Computed values

Compound; Symmetry; System; Functional; Result
Ti6NbZn; P4/mmm; -; DFT-r2SCAN; "bandwidth of hyperbolic dispersion 0.00 eV; average interband ε₂ between 800 and 2500 nm 48"
Ta5W4Al intermetallic; P4/mmm; -; DFT-r2SCAN; "electronic DOS in a window of about ±0.2 eV centered on the Fermi energy 0.487 states/eV per atom; Voigt–Reuss–Hill shear modulus 82.90 GPa; Hill-averaged Young's modulus 222.4 GPa; elastic stiffness c11 348.6 GPa; elastic stiffness c12 188.9 GPa; elastic stiffness c13 163.8 GPa"
V(110) on a TaN-terminated Ta2N(−12−11) substrate; -; -; r2SCAN+rVV10; interfacial distance 1.36 angstrom
MgMo3S4 (magnesium molybdenum sulfide); P-1; Cl_S defect, site 2i at 0.21 0.67 0.2, in the growth that favours it most; r2SCAN with HSE06 band edges; E_form (EF at midgap) 1.52 eV
AgRu intermetallic; R-3m; -; DFT-PBEsol; "mass per unit volume 11.70 g/cm^3; mean distance to the closest neighbouring atom 2.711 angstrom; lattice parameter a 2.711 angstrom; unit-cell parameter c 13.97 angstrom; shortest interatomic distance involving Ru 2.711 angstrom"
NaTaAs2O8; C2/m; -; DFT-r2SCAN; "energy above hull (E_hull) 36 meV/atom; cohesive energy per atom 5.07 eV/atom; mass per unit volume 4.77 g/cm^3; formation energy with SOC -1.942 eV/atom"
Ag2BeSnSe4; I-4; -; r2SCAN+rVV10; "energy above hull (E_hull) 15 meV/atom; cohesive energy per atom 3.50 eV/atom; mass per unit volume 5.68 g/cm^3; formation energy with SOC -0.432 eV/atom"
LaYCu2Ge2 (lanthanum yttrium copper germanide); P-3m1; -; DFT-r2SCAN; "bandwidth of hyperbolic dispersion 0.00 eV; average interband ε₂ between 800 and 2500 nm 24"